Calculated properties

Formula & Symmetry & Theory & Remark & Result \\
\hline
tetragonal ordered Cs$_{0.5}$Li$_{0.5}$Cl & #129 & GGA-PBE & - & cell volume 235.1 Å³; number of atoms in the cell 8; volume per atom 29.39 Å³ \\
tetragonal Pu$_{2}$Pt$_{2}$In & #127 & SevenNet-0 (machine-learned potential) & not the ground state & cell volume 216.6 Å³; number of atoms in the cell 10 \\
orthorhombic Ca$_{3}$YZn$_{4}$ & #38 & r2SCAN meta-GGA & - & cell volume (16 atoms) 402.7 Å³ \\
rhombohedral ordered Mg$_{0.8}$Zn$_{0.2}$O & #166 & rigid-ion Morse (force field) & - & cell volume (hexagonal axes, 30 atoms) 282.9 Å³; volume per atom 9.431 Å³ \\
orthorhombic Ca$_{2}$TiO$_{4}$ & #55 & GGA-PBEsol & - & cell volume (14 atoms) 166.6 Å³ \\
tetragonal Sr$_{15}$ZnSn$_{16}$O$_{48}$ & #121 & HSE06 hybrid DFT & - & cell volume (160 atoms) 2090 Å³; volume per atom 13.06 Å³ \\
Ca2ScTaO6 & I4/m & MACE-MPA-0 (machine-learned potential) & - & cell volume (20 atoms) 254.7 Å³ \\
rhombohedral Au$_{2}$GaSb & #160 & MACE-MPA-0 (machine-learned potential) & - & cell volume (hexagonal axes, Z = 3) 264.2 Å³ \\
Ni3ZnGaAl & P4mm & r2SCAN meta-GGA & - & cell volume 70.50 Å³; number of formula units Z 1 \\
triclinic Hf$_{6}$O$_{9}$N$_{2}$ & #1 & GGA-PBE & - & cell volume (Z = 1) 213.4 Å³ \\
wurtzite InN & - & GGA-PBE & - & cell volume (4 atoms) 64.26 Å³; volume per atom 16.07 Å³ \\
orthorhombic Sc$_{2}$PtSi$_{3}$ & #38 & r2SCAN meta-GGA & - & cell volume (12 atoms) 204.8 Å³; volume per atom 17.07 Å³ \\
rhombohedral PbHfO$_{3}$ & #160 & PET-MAD-S 1.6 (machine-learned potential) & - & cell volume (hexagonal axes) 215.5 Å³; number of atoms in the cell 15; volume per atom 14.37 Å³ \\
monoclinic HoScO$_{2}$Se & #11 & r2SCAN meta-GGA & - & cell volume (10 atoms) 169.4 Å³; volume per atom 16.94 Å³ \\
monoclinic C$_{10}$H$_{13}$ClN$_{2}$O$_{4}$ & #4 & r²SCAN+rVV10 & - & cell volume (60 atoms) 573.6 Å³ \\
orthorhombic LaCrS$_{3}$ & #62 & r²SCAN+rVV10 & - & cell volume (Z = 4) 391.8 Å³ \\
monoclinic Ge$_{2}$Zn$_{3}$O$_{5}$ & #8 & BEEF-vdW & - & cell volume 300.4 Å³; number of atoms in the cell 20; volume per atom 15.02 Å³ \\
Ni3In & Pm-3m & GGA-PBEsol & - & cell volume (Z = 1) 49.94 Å³; volume per atom 12.49 Å³ \\
trigonal Cs$_{3}$HfMo$_{2}$(SO$_{4}$)$_{6}$ & #143 & r²SCAN+U & - & cell volume 587.9 Å³; number of atoms in the cell 36; volume per atom 16.33 Å³ \\
hexagonal Pt$_{2}$Ge$_{3}$ & #194 & PET-OMat-S (machine-learned potential) & - & cell volume 183.8 Å³; number of formula units Z 2 \\
CaPb3I8 & R-3m & r²SCAN+rVV10 & - & cell volume (hexagonal axes, 36 atoms) 1507 Å³; volume per atom 41.87 Å³ \\
monoclinic Li$_{4}$Ni$_{3}$Ti$_{2}$O$_{9}$ & #12 & r²SCAN+U & - & cell volume 315.7 Å³; number of formula units Z 2 \\
orthorhombic InAl$_{2}$P$_{2}$Sb & #44 & r2SCAN meta-GGA & - & cell volume (Z = 2) 296.0 Å³ \\
clinopyroxene ZnSiO$_{3}$ & - & r2SCAN meta-GGA & - & cell volume (Z = 8) 444.0 Å³ \\